Calculated properties

r2SCAN meta-GGA predicts that the (10-14) surface of NaCaBr3 (R-3) has an E$_{surf}$ of 0.21 J/m².
r²SCAN+rVV10 predicts that 70ZrO$_{2}$·30SiO$_{2}$ glass (remark: a learned potential made the glass) has a Cahill–Pohl κ$_{min}$ at 300 K of 1.0 W/m-K, a high-temperature k$_{min}$ from the Cahill model of 1.2 W/m-K, a longitudinal sound velocity v$_{l}$ of 5.65 km s⁻¹ and a transverse sound velocity of 3.03 km s⁻¹.
G0W0@r²SCAN predicts that Pt3Au (Pm-3m) has a G0W0 electron lifetime at 2 eV of 5.8 fs, a G0W0 electron inelastic mean free path at 2 eV of 5.8 nm, a G0W0 electron inelastic mean free path at 5 eV of 3.1 nm, a hot-hole lifetime at 2 eV (G0W0) of 2.3 fs and a G0W0 hole inelastic mean free path at 2 eV of 1.1 nm.
r²SCAN+rVV10 gives the (110) surface of Y2CoZn (Fm-3m) (4.8 Å film) an electron work function of 3.02 eV.
r2SCAN meta-GGA gives monoclinic ZrCoZn$_{11}$ (C2/m) a modulus of the cobalt nuclear quadrupole coupling e²Qq/h of 33.9 MHz and a highest nuclear quadrupole resonance frequency of cobalt of 7.15 MHz.
r2SCAN meta-GGA gives rhombohedral BaP$_{2}$TeO$_{8}$ (R32) an effective mass of electrons of 3.80 m_e.
SCAN+rVV10 gives rhombohedral InAl$_{4}$N$_{5}$ (R$\bar{3}$m) an enthalpy of formation of -1.15 eV/atom.
r²SCAN with spin–orbit coupling gives holes in orthorhombic BaLaAgS$_{3}$ (Cmcm) a thermoelectric power at 900 K and a carrier density of 1e+18 cm⁻³ of 761 uV/K, a thermoelectric power at 900 K and a carrier density of 1e+19 cm⁻³ of 563 uV/K, a thermoelectric power at 900 K and a carrier density of 1e+20 cm⁻³ of 367 uV/K and a thermoelectric power at 900 K and a carrier density of 1e+21 cm⁻³ of 183 uV/K.